{"compound": "CoGaAs", "space_group": "F-43m", "method": "r2SCAN", "cell volume (Z = 4) [Å³]": 176.6}
{"compound": "CsKTe", "space_group": "F-43m", "method": "mBEEF", "cell volume V [Å³]": 649.9, "number of formula units Z": 4}
{"compound": "Mg2Mn2AsCl5", "space_group": "P-3m1", "method": "r2SCAN+U+rVV10", "unit cell volume (Z = 2) [Å³]": 440.0}
{"compound": "Y4InS3", "space_group": "I4/mmm", "method": "PBEsol", "conventional cell volume (16 atoms) [Å³]": 360.1}
{"compound": "Cd2Zn2STe3", "space_group": "Amm2", "method": "PET-MAD-S 1.6 (machine-learned potential)", "cell volume V [Å³]": 467.2, "number of formula units Z": 2}
{"compound": "CoAlGe", "space_group": "P42/mmc", "method": "MACE-MPA-0 (machine-learned potential)", "unit cell volume [Å³]": 88.72, "number of formula units Z": 2, "volume per atom [Å³]": 14.79}
{"compound": "Cs2PtP2", "space_group": "Cmcm", "method": "r2SCAN", "unit cell volume [Å³]": 646.7, "number of formula units Z": 4}
{"compound": "TiSnO4", "space_group": "I41md", "method": "r2SCAN-L", "unit cell volume [Å³]": 273.3, "number of atoms in the cell": 24}
{"compound": "CsScO2", "space_group": "P63/mmc", "method": "HSE06", "unit cell volume [Å³]": 128.2, "number of atoms in the cell": 8}
{"compound": "C18H10Se2", "space_group": "P21/c", "method": "HSE06+D3(BJ)", "cell volume V (60 atoms) [Å³]": 639.9, "volume per atom [Å³]": 10.67}
{"compound": "2H-MoS2", "space_group": "P63/mmc", "method": "rev-vdW-DF2", "cell volume (Z = 2) [Å³]": 107.5}
{"compound": "Be2SiP2Se", "space_group": "I-4m2", "method": "r2SCAN", "volume of the conventional unit cell [Å³]": 202.1, "number of formula units Z": 2, "volume per atom [Å³]": 16.84}
{"compound": "Zn2Cd3SSe4", "space_group": "Imm2", "method": "HSE06", "volume of the unit cell [Å³]": 516.8, "number of formula units Z": 2}
{"compound": "ordered Mo0.25W0.75N", "space_group": "Amm2", "method": "PBEsol", "unit-cell volume (16 atoms) [Å³]": 160.5}
{"compound": "O3-NaTiO2", "space_group": "R-3m", "method": "LDA", "cell volume V (hexagonal axes) [Å³]": 120.2, "number of formula units Z": 3}
{"compound": "Ca4IrO6", "space_group": "R-3c", "method": "HSE06", "volume of the unit cell (hexagonal axes, Z = 6) [Å³]": 842.2}